Calculated properties

| Formula | Symmetry | Method | Result |
|---|---|---|---|
| AlSm₂Ge₂ | P4/mbm | a learned potential, quasi-harmonic to first order, on a structure that the potential relaxed and DFT didn't | mean linear thermal expansivity at 300 K calculated with a machine-learned force field (MLFF) 14.5 ×10⁻⁶ K⁻¹; average Grüneisen parameter at 300 K from a machine-learning potential 1.78; thermal pressure coefficient at 300 K from a machine-learning potential 3.23 MPa/K; a-axis CTE at 300 K (MLIP) 20.1 ×10⁻⁶ K⁻¹; MLIP-predicted axial thermal expansion coefficient α_b at 300 K 20.1 ×10⁻⁶ K⁻¹; axial thermal expansivity (1/c)(dc/dT) at 300 K from an ML potential 3.1 ×10⁻⁶ K⁻¹ |
| Bi₂ZnBa₂ | Ibam | PET-OMAD, quasi-harmonic to first order (on a structure that the potential relaxed and DFT didn't) | mean linear thermal expansivity at 300 K calculated with a machine-learned force field (MLFF) 20.5 ×10⁻⁶ K⁻¹; a-axis CTE at 300 K (MLIP) 18.8 ×10⁻⁶ K⁻¹; MLIP-predicted axial thermal expansion coefficient α_b at 300 K 21.8 ×10⁻⁶ K⁻¹; axial thermal expansivity (1/c)(dc/dT) at 300 K from an ML potential 20.8 ×10⁻⁶ K⁻¹ |